{"formula": "Cs3Ge2I7", "sg": "I4/mmm", "xc": "r2SCAN+rVV10", "formation enthalpy [eV atom⁻¹]": -1.07}
{"formula": "HfIrSn", "sg": "P-62m", "xc": "DFT (r2SCAN)", "formation enthalpy [eV atom⁻¹]": -0.75}